Crystal; Symmetry; System; Method; Remark; Result
Fe₃Mg₂Sb; R3̄m; -; r2SCAN; -; K0 92 GPa
In₄NiSc₅; P4/mmm; -; r2SCAN; -; "product of resistivity and electron mean free path along the least favourable axis 21.8 ×10⁻¹⁶ Ω m²; transport spin polarization -7 %"
CsK₂ScP₂O₈; P3̄m1; -; r2SCAN; -; constant-volume specific heat (Cv, 298 K) 0.565 J/g·K
(111) Al₄CuMn₄Ge surface; P4/m; -; r2SCAN; -; WF 4.2 eV
Ba12Cl5F19; P-62m; -; r2SCAN shifted to the HSE06 gap; -; "direct absorption edge (α = 1 μm⁻¹) 7.93 eV; calculated excess of the optical onset over the energy gap 0.48 eV; direct absorption edge (α = 10 μm⁻¹) 8.48 eV; direct optical absorption coefficient α at λ = 589 nm 0.00 per μm; photovoltaic efficiency limit of a 0.5 μm film from direct optical transitions 0.0 %"
C10H8ClN3O2Zn; P-1; -; r2SCAN+rVV10; -; "E_hull 219 meV per atom; cohesion energy 5.02 eV atom⁻¹; ρ_calc 1.95 g/cm³"
ZnBa₂P₂; Ibam; -; r2SCAN with spin–orbit coupling; -; "VB spin splitting 0.00 meV; linear-in-k valence-band spin-splitting parameter 0.00 eV Å; spin-orbit-induced spin splitting in the conduction band 0.00 meV; linear spin-splitting coefficient of the conduction band 0.00 eV Å"
amorphous Te-Se-Sb-In (27 at.% Se, 26 at.% Sb and 17 at.% In, balance Te); -; -; r2SCAN with HSE06's shift; "a learned potential made the glass; this method failed a lab check: Tauc gap, between like materials"; calculated E_Tauc 0.918 eV
Mg₃CaO₄; Cmmm; electron carriers; r2SCAN with spin–orbit coupling; -; "Seebeck coefficient α for a doping density of 1e+18/cm³ at room temperature -364 μV K⁻¹; Seebeck coefficient α for a doping density of 1e+19/cm³ at room temperature -178 μV K⁻¹; Seebeck coefficient α for a doping density of 1e+20/cm³ at room temperature -52 μV K⁻¹"
stibnite antimony(III) sulfide; Pnma; electron carriers; HSE06 with spin–orbit coupling; -; "Seebeck coefficient α for a doping density of 1e+18/cm³ at room temperature -525 μV K⁻¹; Seebeck coefficient α for a doping density of 1e+19/cm³ at room temperature -329 μV K⁻¹; Seebeck coefficient α for a doping density of 1e+20/cm³ at room temperature -146 μV K⁻¹; Seebeck coefficient α for a doping density of 1e+21/cm³ at room temperature -18 μV K⁻¹"
AlPd₂Y; P6₃/mmc; at 9 GPa; HSE12; -; cell volume per atom 17 Å³ per atom
Hf3GeO8; I-42m; interstitial Ge, in the growth that favours it most; r2SCAN with HSE06 band edges; further charges may be stable; "formation energy in the +4 charge state with the Fermi level at the valence band maximum -6.64 eV; formation energy in the +3 charge state with the Fermi level at the valence band maximum -2.55 eV; formation energy in the +2 charge state with the Fermi level at the valence band maximum -0.15 eV; formation energy in the +1 charge state with the Fermi level at the valence band maximum 4.33 eV; formation energy in the 0 charge state with the Fermi level at the valence band maximum 7.15 eV; formation energy in the -1 charge state with the Fermi level at the valence band maximum 11.63 eV"